Simulation summary

Crystal & Space group & Case & lab value & Theory & Remark & Calculated band gap [eV] \\
\hline
rhombohedral In$_{2}$LaNaCl$_{6}$ & R3 & - & - & EV93 & - & 3.27 \\
K2UBr4F2 & C2/m & - & - & hybrid DFT (HSE06) & - & 3.37 \\
Au2Sb3Xe2F19 & P-1 & - & - & hybrid DFT (HSE06) & - & 1.39 \\
Hf$_2$GaN & #160 & - & - & DFT-PBEsol & - & 0.00 \\
sursassite (Mn$_2$Al$_3$Si$_3$O$_{11}$(OH)$_3$) & - & - & - & hybrid DFT (HSE06) & - & 5.19 \\
tetragonal AuAg$_{4}$Te$_{5}$ & I4/m & - & - & r2SCAN+rVV10 & - & 0.00 \\
Li$_4$FeH$_6$ & #167 & - & - & DFT (r2SCAN) & - & 2.02 \\
BiSnTe$_3$ & #162 & - & - & r2SCAN+rVV10 & - & 0.25 \\
MnTa$_2$Se$_6$ & #12 & - & - & r2SCAN+rVV10 & - & 0.00 \\
Ta2Co & I4/mcm & +3% uniaxial strain along [110] & unstrained Ta2Co (C16, I4/mcm): band gap 0 eV (a metal, no gap) & DFT-PBEsol & - & 0.00 \\
C$_7$H$_6$O$_4$S$_3$ & #14 & - & - & r2SCAN+rVV10 & - & 2.15 \\
HfW$_2$N & #129 & - & - & HSE12s+SOC & - & 0.00 \\
PbMgLa$_2$O$_5$ & #71 & - & - & PBEsol+D3 & - & 1.71 \\
CdTe & - & under uniaxial strain of +4.5% in the [110] direction & unstrained CdTe (F-43m): band gap 1.47 eV (direct) & r2SCAN+D4 & - & 1.06 \\
ordered Mg$_{0.2}$Cd$_{0.4}$Zn$_{0.4}$Se (11-20) & #160 & t$_{film}$ = 8.3 Å & - & optPBE-vdW & - & 1.66 \\
ErMgInS$_4$ & #74 & - & - & DFT (r2SCAN) & 4f levels left out & 1.19 \\
Sc$_2$SbTe & #59 & - & - & hybrid DFT (HSE06) & - & 0.00 \\
Y$_2$PTe & #160 & - & - & r2SCAN+rVV10 & - & 0.00 \\
CsIrPbH6 & P3m1 & - & - & hybrid DFT (HSE06) & - & 2.93 \\
CaZn$_2$Si$_4$As$_6$ & #143 & - & - & hybrid DFT (HSE06) & - & 1.34 \\
Y5SbP4 & Immm & +2.25% shear strain between [010] and [001] & - & hybrid DFT (HSE06) & - & 0.00 \\
CuAl$_2$PSe$_2$ & #119 & cell parameters taken from CuAl$_2$PTe$_2$ & - & HSE12 & - & 2.02 \\
IrNiSi & #131 & - & - & hybrid DFT (HSE06) & - & 0.00 \\
MgLaPd4In2 & R-3m & (11-20) surface, 6.8 Å film & - & DFT (r2SCAN) & - & 0.00 \\
MgMnCo$_2$ & #166 & - & - & HSEsol & - & 0.00 \\
Na5PaO5 & C2/m & - & - & hybrid DFT (HSE06) & - & 4.02 \\
KTl2TaCl8 & P-1 & - & - & r2SCAN+rVV10 & - & 1.69 \\
ordered Na$_{1.5}$Li$_{0.5}$PtO$_3$ & #12 & - & - & hybrid DFT (HSE06) & - & 3.54 \\
In$_2$AlN$_3$ & #119 & - & - & r2SCAN+rVV10 & - & 0.84 \\
K$_2$CuGaF$_6$ & #12 & - & - & r2SCAN+D4 & - & 3.23 \\
Ag$_2$BiGaSe$_4$ & #82 & - & - & PBE0 & - & 2.39 \\
Ni$_2$MnSnO$_6$ & #146 & - & - & hybrid DFT (HSE06) & - & 2.38 \\